First-principles data

RhAuZn6 [Fmmm] was studied in r²SCAN, where its bandwidth of hyperbolic dispersion equals 0.00 eV and its mean imaginary dielectric constant ε₂ due to interband transitions at wavelengths of 800 to 2500 nm equals 43.

Within r²SCAN, LaY2Al [P4/mmm] is found to have a bandwidth of hyperbolic dispersion of 0.00 eV and a mean imaginary dielectric constant ε₂ due to interband transitions at wavelengths of 800 to 2500 nm of 32.

PtCu2Zn5 [I4/mmm] was studied in r²SCAN, where its bandwidth of hyperbolic dispersion equals 0.00 eV and its mean imaginary dielectric constant ε₂ due to interband transitions at wavelengths of 800 to 2500 nm equals 36.

Within r²SCAN, FeNi2 [Cmcm] is found to have a bandwidth of hyperbolic dispersion of 0.00 eV and a mean imaginary dielectric constant ε₂ due to interband transitions at wavelengths of 800 to 2500 nm of 27.

CaRh4In8 [I4/mmm] was studied in r²SCAN, where its bandwidth of hyperbolic dispersion equals 0.00 eV and its mean imaginary dielectric constant ε₂ due to interband transitions at wavelengths of 800 to 2500 nm equals 35.

La6Co2Ga [Immm] was studied in r²SCAN, where its bandwidth of hyperbolic dispersion equals 0.00 eV and its mean imaginary dielectric constant ε₂ due to interband transitions at wavelengths of 800 to 2500 nm equals 50.

LaRu2PN [Cmcm] was studied in r²SCAN, where its bandwidth of hyperbolic dispersion equals 0.00 eV and its mean imaginary dielectric constant ε₂ due to interband transitions at wavelengths of 800 to 2500 nm equals 37.

YScRh2 [P4/mmm] was studied in r²SCAN, where its bandwidth of hyperbolic dispersion equals 0.00 eV and its mean imaginary dielectric constant ε₂ due to interband transitions at wavelengths of 800 to 2500 nm equals 36.

La2RuPdC [P4/mmm] was studied in r²SCAN, where its bandwidth of hyperbolic dispersion equals 0.00 eV and its mean imaginary dielectric constant ε₂ due to interband transitions at wavelengths of 800 to 2500 nm equals 22.

Within r²SCAN, Ca4PtAu [C2/c] is found to have a bandwidth of hyperbolic dispersion of 0.00 eV and a mean imaginary dielectric constant ε₂ due to interband transitions at wavelengths of 800 to 2500 nm of 36.

Within r²SCAN, In4Ga2Bi [Cmmm] is found to have a bandwidth of hyperbolic dispersion of 0.00 eV and a mean imaginary dielectric constant ε₂ due to interband transitions at wavelengths of 800 to 2500 nm of 70.

Sc6Ag5Zn [Immm] was studied in r²SCAN, where its bandwidth of hyperbolic dispersion equals 0.00 eV and its mean imaginary dielectric constant ε₂ due to interband transitions at wavelengths of 800 to 2500 nm equals 16.

Within r²SCAN, Sr3Ni2Ir7 [R-3m] is found to have a bandwidth of hyperbolic dispersion of 0.00 eV and a mean imaginary dielectric constant ε₂ due to interband transitions at wavelengths of 800 to 2500 nm of 54.

Within r²SCAN, Zr4NiZn [I422] is found to have a bandwidth of hyperbolic dispersion of 0.00 eV and a mean imaginary dielectric constant ε₂ due to interband transitions at wavelengths of 800 to 2500 nm of 56.

Within r²SCAN, Ca3Zn3Ga [C2/m] is found to have a bandwidth of hyperbolic dispersion of 0.00 eV and a mean imaginary dielectric constant ε₂ due to interband transitions at wavelengths of 800 to 2500 nm of 37.

MgB [Fmmm] was studied in r²SCAN, where its bandwidth of hyperbolic dispersion equals 1.03 eV and its mean imaginary dielectric constant ε₂ due to interband transitions at wavelengths of 800 to 2500 nm equals 35.